{"compound": "tetragonal W₃Rh₂Pt", "space_group": "P4/mmm", "method": "OFR2", "formation energy from the elements [eV/atom]": -0.18}
{"compound": "PdO2", "space_group": "P-3m1", "method": "rVV10", "remark": "doubtful: it relaxed to a cell whose proportions differ from the given one's by over 8%", "formation energy from the elements [eV/atom]": -0.50}
{"compound": "trigonal TlSrUCl₆", "space_group": "P-31c", "method": "r2SCAN+U", "formation energy from the elements [eV/atom]": -2.18}
{"compound": "monoclinic ordered GaP₀.₆As₀.₄", "space_group": "C2", "method": "DFT-PBEsol", "formation energy from the elements [eV/atom]": -0.37}
{"compound": "monoclinic Zn₂InGaP₂O₂", "space_group": "Pm", "system": "1 + 1 superlattice", "method": "DFT (LDA)", "remark": "doubtful: it includes the strain energy of another functional's geometry", "formation energy from the elements [eV/atom]": -0.82}
{"compound": "tetragonal TaNb₂P₃", "space_group": "I4₁md", "method": "DFT-HSE06", "formation energy from the elements [eV/atom]": -1.16}
{"compound": "monoclinic Sc₄Ni₂Ga₅", "space_group": "P2/m", "method": "DFT-r2SCAN", "formation energy from the elements [eV/atom]": -0.59}
{"compound": "Ca(OH)I", "space_group": "C2/m", "method": "r2SCAN+rVV10", "formation energy from the elements [eV/atom]": -2.03}
{"compound": "tetragonal Ce₂CrRhP₂O₂", "space_group": "P-4m2", "method": "DFT-r2SCAN", "formation energy from the elements [eV/atom]": -2.19}
{"compound": "monoclinic AlB₃SbAs₃", "space_group": "Cm", "method": "DFT-PBEsol", "formation energy from the elements [eV/atom]": 0.18}
{"compound": "tetragonal KAgSe", "space_group": "P4/nmm", "method": "r2SCAN+rVV10", "formation energy from the elements [eV/atom]": -0.80}
{"compound": "rhombohedral ordered Mg₀.₅Hg₀.₅Se", "space_group": "R3m", "method": "r2SCAN+rVV10", "formation energy from the elements [eV/atom]": -0.83}
{"compound": "tetragonal tetraberyllium boride (Be₄B)", "space_group": "P4/nmm", "measured": "formation enthalpy -18.8 kcal/mol (298 K)", "method": "DFT-r2SCAN", "formation energy from the elements [eV/atom]": -0.02}
{"compound": "triclinic SnPd₃Te₂Se₆", "space_group": "P1", "method": "DFT-r2SCAN", "formation energy from the elements [eV/atom]": -0.33}
{"compound": "cubic TaFeRuIn", "space_group": "F-43m", "method": "r2SCAN+rVV10", "formation energy from the elements [eV/atom]": -0.13}
{"compound": "monoclinic Cs₂CrNp₂S₆", "space_group": "C2/m", "method": "r2SCAN+rVV10", "formation energy from the elements [eV/atom]": -1.64}
{"compound": "tetragonal Au₂InAlSe₄", "space_group": "I-4", "method": "DFT-HSE06", "remark": "doubtful: it includes the strain energy of another functional's geometry", "formation energy from the elements [eV/atom]": -0.50}
{"compound": "hexagonal V₄ZnAlN₂", "space_group": "P-6m2", "method": "DFT-r2SCAN", "formation energy from the elements [eV/atom]": -0.83}
{"compound": "orthorhombic SrMg₁₄VO₁₆", "space_group": "Pmmm", "method": "r2SCAN+U", "formation energy from the elements [eV/atom]": -2.88}
{"compound": "monoclinic SrAgFe₂Cl₈", "space_group": "C2/m", "method": "r2SCAN+U+rVV10", "formation energy from the elements [eV/atom]": -1.39}
{"compound": "orthorhombic Lu₂Cu₂SrPbTe₆", "space_group": "Amm2", "method": "MACE-MPA-0 (machine-learned potential)", "formation energy from the elements [eV/atom]": -0.95}
{"compound": "orthorhombic CdHg₃S₂Te₂", "space_group": "Amm2", "method": "DFT-PBEsol", "formation energy from the elements [eV/atom]": -0.24}
{"compound": "trigonal CuBi₂", "space_group": "P-3m1", "system": "no spin", "method": "optB86b-vdW", "formation energy from the elements [eV/atom]": 0.10}
{"compound": "TiVTc2", "space_group": "Fm-3m", "method": "DFT-r2SCAN", "formation energy from the elements [eV/atom]": -0.50}
{"compound": "tetragonal Ti₅Ir₃", "space_group": "P4/mmm", "method": "vdW-DF-C09", "formation energy from the elements [eV/atom]": -0.79}
{"compound": "Hg4S3Se", "space_group": "I4/mmm", "method": "DFT-PBEsol", "formation energy from the elements [eV/atom]": -0.08}
{"compound": "monoclinic Y₅Mo₂O₁₂", "space_group": "C2/m", "method": "DFT-r2SCAN", "formation energy from the elements [eV/atom]": -3.35}
{"compound": "orthorhombic Sc₃Zn₂Ga₃", "space_group": "Cmcm", "method": "DFT-r2SCAN", "formation energy from the elements [eV/atom]": -0.59}
{"compound": "tetragonal Ti₅RhSb₂", "space_group": "I4/mcm", "method": "DFT-HSE06", "remark": "doubtful: it includes the strain energy of another functional's geometry", "formation energy from the elements [eV/atom]": -0.60}
{"compound": "hexagonal BaRu₃Ni₂", "space_group": "P6/mmm", "method": "DFT-r2SCAN", "formation energy from the elements [eV/atom]": 0.41}
{"compound": "Ba2La2AgAuSe2Te4", "space_group": "Amm2", "method": "PET-OMAD-S (machine-learned potential)", "formation energy from the elements [eV/atom]": -1.36}
{"compound": "Sr2La2O5", "space_group": "Cmcm", "method": "DFT-HSE06", "formation energy from the elements [eV/atom]": -3.13}